Calculated properties

rev-vdW-DF2 gives molybdenum rhenium selenide (MoReSe₄) (P6̄m2) a unit cell volume (Z = 1) of 121.6 Å³ and a volume per atom of 20.27 Å³.
GGA-PBEsol predicts that TaVSiC3 (P3m1) has a cell volume (Z = 1) of 70.54 Å³.
r2SCAN+U predicts that Mo₇O(P₂O₇)₆ (Amm2) has a conventional cell volume (124 atoms) of 1700 Å³ and a volume per atom of 13.71 Å³.
r²SCAN predicts that CsRb2CdH5 (I4/mcm) has a conventional cell volume (36 atoms) of 805.0 Å³.
rigid-ion Morse (force field) gives Ba2SrZr3O9 (P-3m1) a cell volume (Z = 1) of 219.7 Å³.
GGA-PBEsol gives Ti5WGe2Si2 (Cmmm) a volume of the unit cell of 299.3 Å³, a number of formula units Z of 2 and a volume per atom of 14.96 Å³.
r²SCAN predicts that strontium tin tungsten oxide (Sr₂SnWO₆) (P2₁/c) has a unit cell volume (Z = 2) of 292.2 Å³ and a volume per atom of 14.61 Å³.
LDA gives B2NP (Pmm2) a cell volume V (8 atoms) of 94.20 Å³.